Calculated properties

Crystal  Symmetry  System  Theory  Result
Na2O (sodium monoxide)  Fm-3m, no. 225  -  HSE06@PBE  computed Eg^dir 3.481 eV
Y2Se3 (diyttrium triselenide)  Pnma, no. 62  -  hybrid DFT (HSE06)  computed VBM–CBM gap 1.05 eV
CuZnPS4  I-4, no. 82  temperature: 300, carriers: holes, doping: 19  AMSET in r²SCAN with spin-orbit coupling  AMSET hole drift mobility at T = 300 K 18 cm²/(V s); p-type Seebeck coefficient S (10¹⁹ cm⁻³, 300 K, AMSET) 362 μV/K; (S²σ)_max for hole doping (AMSET, T = 300 K) 9.4 μW/(cm K²)
LiBS2 (lithium metathioborate)  I-42d, no. 122  -  PET-OMAD-S (machine-learned potential)  VRH shear modulus G 40.84 GPa; isotropic Young's modulus in the Voigt–Reuss–Hill (VRH) scheme 102.5 GPa; single-crystal elastic constant C11 138.7 GPa; single-crystal elastic constant C12 32.56 GPa; single-crystal elastic constant C13 53.09 GPa; single-crystal elastic constant C33 83.04 GPa